* BaPbSn₂F₈ (Imm2): PBEsol conduction-band effective mass 1.23 m_e